GdPt2Si2 in P4/nmm | r2SCAN+rVV10 | unit-cell volume: 171.7 Å³ | number of atoms in the cell: 10
SnSSe in P63mc | LDA | cell volume V: 139.6 Å³ | number of atoms in the cell: 6 | volume per atom: 23.27 Å³
fluorite MgF2 in Fm-3m | PET-OMAD-S (machine-learned potential) | volume of the unit cell (12 atoms): 120.1 Å³
β-Y2Si2O7 in C2/m | SevenNet-l3i5 (machine-learned potential) | unit-cell volume (22 atoms): 295.4 Å³
LiCuAl2Se4 in I-4 | r²SCAN | volume of the unit cell: 356.0 Å³ | number of formula units Z: 2
lead carbide Pb3C5 in P3m1 | GGA-PBEsol | unit-cell volume: 119.2 Å³ | number of formula units Z: 1
calcium nickel oxide CaNiO3 in R-3c | r²SCAN | conventional cell volume (hexagonal axes): 301.2 Å³ | number of atoms in the cell: 30
alpha-CuInSe2 | LDA | unit-cell volume (16 atoms): 372.8 Å³ | volume per atom: 23.30 Å³